Within r2SCAN+rVV10, CsAgHfSe₃ [No. 63] is found to have an E_form of -1.22 eV/atom.